Computed values

## monolayer SnS on TaN(100)
r²SCAN+rVV10 results
remark: the sheet didn't stay whole
spacing: 2.749 Å
work function of the contact: 3.158 eV

## CdF₂(110) (fluorite structure)/RuAl(110) interface
r²SCAN+rVV10 results
spacing: 1.38 Å

## monolayer SnS2 on NbN(100)
r²SCAN+rVV10 results
remark: the sheet didn't stay whole
spacing: 2.47 Å
work function of the contact: 3.17 eV
change of vacuum level on adding the sheet: 1.97 eV

## W(110) on Zr-ended SrZrO3(010) (orthorhombic perovskite structure)
r²SCAN+rVV10 results
spacing: 2.13 Å

## YAlO₃(100) (orthorhombic perovskite structure)/Ir(001) interface
r²SCAN+rVV10 results
spacing: 1.90 Å

## HfO₂(110) (polar orthorhombic hafnia structure)/Cu(111) interface
r²SCAN+rVV10 results
spacing: 2.06 Å

## TiO₂(110) (rutile structure)/Pd(111) interface
r²SCAN+rVV10 results
spacing: 1.82 Å

## TiN(001) on TiO2(110) (rutile structure)
r²SCAN+rVV10 results
spacing: 2.06 Å